Q: What does r2SCAN meta-GGA give for Ga2Ge2InRhSc3 (space group Amm2, No. 38)?
A: The number of 5p electrons per indium atom in filled states is 2.3, the centroid of the occupied In 5p PDOS (E_F = 0) is -4.00 eV, the number of 4s electrons per gallium atom in filled states is 1.1, the centroid of the occupied Ga 4s PDOS (E_F = 0) is -7.44 eV, the number of 4p electrons per gallium atom in filled states is 2.3 and the centroid of the occupied Ga 4p PDOS (E_F = 0) is -4.05 eV.

Q: What does r²SCAN+U give for VO2(M1) (space group P21/c)?
A: The number of 3d electrons per vanadium atom in filled states is 2.9, the band center ε_3d − E_VBM of occupied V states is -3.47 eV, the number of 2p electrons per oxygen atom in filled states is 4.9 and the band center ε_2p − E_VBM of occupied O states is -3.85 eV.

Task: estimate the r²SCAN+U+rVV10 result for Ba2Cl6Co (space group P21/c, No. 14).
Answer: number of 5p electrons per barium atom in filled states 6.0, band center ε_5p − E_VBM of occupied Ba states -10.85 eV, number of 3d electrons per cobalt atom in filled states 7.2, band center ε_3d − E_VBM of occupied Co states -2.87 eV, number of 3p electrons per chlorine atom in filled states 5.7 and band center ε_3p − E_VBM of occupied Cl states -1.63 eV

Q: What does r2SCAN meta-GGA give for Co2RhY5 (space group I4/mcm, No. 140)?
A: The number of 4d electrons per yttrium atom in filled states is 2.1, the centroid of the occupied Y 4d PDOS (E_F = 0) is -1.75 eV, the number of 3d electrons per cobalt atom in filled states is 7.9, the centroid of the occupied Co 3d PDOS (E_F = 0) is -1.86 eV, the number of 4d electrons per rhodium atom in filled states is 8.5 and the centroid of the occupied Rh 4d PDOS (E_F = 0) is -2.39 eV.